Calculated properties

| formula | space group | method | first-stage gravimetric tellurium release capacity [%] |
|---|---|---|---|
| cubic Bi2 Ta3 Te5 | I-43m, #217 | r2SCAN+rVV10 | 4.0 |